When V<sub>2</sub>TaAg<sub>2</sub>S<sub>6</sub> (space group P-1) is calculated with r²SCAN, the barycentre of the filled part of the S 3p band referenced to the valence band edge E<sub>v</sub> is -3.82 eV. We ran r²SCAN on Ni<sub>2</sub>V<sub>3</sub> (space group I4/mmm) (+1% uniaxial strain along [001]) (remark: without LO-TO splitting) and found that its highest phonon wavenumber at q = 0 (without LO–TO splitting) is 305 cm^-1. When V<sub>2</sub>TiTa<sub>2</sub>N<sub>5</sub> (space group P3m1) is calculated with PBEsol+DMFT, the highest long-lived on-site d-electron moment in the paramagnetic (PM) phase is 0.215 μ_B, the instantaneous d-shell moment (maximum over sites) is 1.685 μ_B and the quasiparticle mass enhancement is 1.226. When paradamite (Zn<sub>2</sub>AsO<sub>5</sub>H) is calculated with r²SCAN, the E_above_hull is 0.0 meV per atom, the E<sub>coh</sub> is 3.97 eV/atom and the density is 4.59 g/cm3. Measurements on it find a density of 4.67 g/cm³ (paradamite, X-ray density from cell). We ran r²SCAN on GaAgSeS (space group I2<sub>1</sub>2<sub>1</sub>2<sub>1</sub>) and found that its phonon cutoff frequency is 365 cm^-1, its maximum longitudinal phonon frequency at the Gamma point is 365 cm^-1, its mean phonon frequency is 165 cm^-1, its Debye temperature from the first moment of the phonon density of states is 316 K, its widest phononic band gap is 34 cm^-1 and its zero-point energy is 30.6 meV per atom. We ran r²SCAN on Ag<sub>2</sub>Pd<sub>2</sub>Ca<sub>7</sub> (space group Imm2) and found that its Pd 4d PDOS per atom integrated over occupied states is 9.7, its occupied Pd 4d band center relative to the Fermi level is -2.93 eV, its Ag 4d PDOS per atom integrated over occupied states is 9.9 and its occupied Ag 4d band center relative to the Fermi level is -5.15 eV. We ran r²SCAN on Sr2Zn2As3 (space group C2/m) (at 300 K) and found that its phonon frequency below which 50% of the heat is carried for a grain size of 100 nm is 54 cm^-1 and its phonon frequency below which 90% of the heat is carried for a grain size of 100 nm is 119 cm^-1. We ran r2SCAN with hybrid band edges on an AlO<sub>0.33</sub>N<sub>0.78</sub>/4H-SiC stack (remark: a learned potential made the glass) and found that its ΔE<sub>v</sub> (barrier for holes from 4H-SiC into AlO0.33N0.78) is 0.684 eV. When RhNi<sub>3</sub>Mn<sub>2</sub>Sc<sub>2</sub> (space group Fmmm) is calculated with PBEsol, the magnetic moment per atom is 1.05 μB per atom. We ran r2SCAN+rVV10 on the (2 0 1) surface of GeVTe<sub>6</sub> (space group C2/m) (terminated by half a layer of Te, with Te, Te, half a layer of Te and V beneath) and found that its surface formation energy is 0.23 J/m2. When HgBeSiGeAs<sub>4</sub> (space group P2) (2 + 2 superlattice) is calculated with HSE06, the density is 5.808 g/cm3, the mean nearest-neighbor separation is 2.359 angstrom, the a-axis length is 5.615 angstrom, the b-axis length is 11.06 angstrom, the c-axis lattice parameter is 5.615 angstrom and the conventional unit-cell parameter β is 90.00 deg. When ScNiRh4Ga2 (space group P4/mmm) is calculated with r²SCAN, the quadrupole asymmetry parameter for rhodium is 0.34.